Computed values

When Ac3O4I (space group P4/mmm) is calculated with HSE06, the computed E_g^dir is 4.09 eV, the computed SOC-corrected band gap is 3.81 eV and the computed lowest direct bandgap including spin-orbit interaction is 3.94 eV. When Ti2FePdBi2 (space group I-42d) is calculated with r²SCAN, the number of 6s electrons per bismuth atom in filled states is 1.7, the occupied Bi 6s band centre relative to the VBM is -12.06 eV, the number of 6p electrons per bismuth atom in filled states is 3.8 and the occupied Bi 6p band centre relative to the VBM is -3.82 eV. When NaAgPbBr4 (space group Imma) is calculated with r²SCAN+rVV10, the u_rms(Na) along a at 298 K is 0.202 Å, the b-axis RMS displacement of Na at 298 K is 0.214 Å, the root-mean-square displacement of sodium along the c axis at 298 K is 0.218 Å, the u_rms(Ag) along a at 298 K is 0.255 Å, the b-axis RMS displacement of Ag at 298 K is 0.187 Å and the root-mean-square displacement of silver along the c axis at 298 K is 0.247 Å. We ran r²SCAN with HSE06 band edges on a H(i) center in TiHfBa2O6 (space group P4mm, no. 99) (remark: further charges may be stable) and found that its PL band width W(300 K) for hole capture by the 0 state is 0.65 eV. We ran HSE06+SOC on electrons in BaSrPdO3 (space group C2/m) and found that its thermoelectric power (TEP) at 900 K with doping of 1e+18 per cubic centimetre is -702 μV/K, its thermoelectric power (TEP) at 900 K with doping of 1e+19 per cubic centimetre is -504 μV/K, its thermoelectric power (TEP) at 900 K with doping of 1e+20 per cubic centimetre is -306 μV/K and its thermoelectric power (TEP) at 900 K with doping of 1e+21 per cubic centimetre is -115 μV/K. We ran r²SCAN with HSE06 band edges on Si on Al's site in Cu2GaAlO4 (space group P-3m1) (in the growth that favours it most) and found that its defect formation energy at the valence band maximum (q = 0) is 3.31 eV. We ran rev-vdW-DF2 on Sr2SnBi2 (space group Cmc21) (remark: doubtful: it includes the strain energy of another functional's geometry) and found that its enthalpy of formation is -0.63 eV per atom. We ran PBEsol on Zn4Pr2AsSe3S2 (space group R3m, no. 160) (remark: 4f levels left out) and found that its computed E_gap is 0.00 eV. When CrHfSb4 (space group Cm, no. 8) is calculated with r²SCAN, the volume per atom is 24.1 Å^3/atom. When a Zr(i) center in t-ZrO2 is calculated with HSE06 (remark: further charges may be stable), the zero-phonon transition energy for hole capture by the q = +3 defect is 3.71 eV and the ⟨ħω⟩ (h⁺ capture, initial q = +3) is 62 meV. We ran r²SCAN+rVV10 shifted to the HSE06 gap on MgPTe3 (space group R-3, no. 148) and found that its ordinary index n_o at 589 nm (E ⊥ c) is 3.89 and its real part of the refractive index for E ∥ c at 589 nm is 3.39. We ran r²SCAN+rVV10 on a film of NbB2 (10-11) on PbSe (110) (remark: this method failed a lab check: work of separation) and found that its interfacial work of separation is 1.13 J m⁻².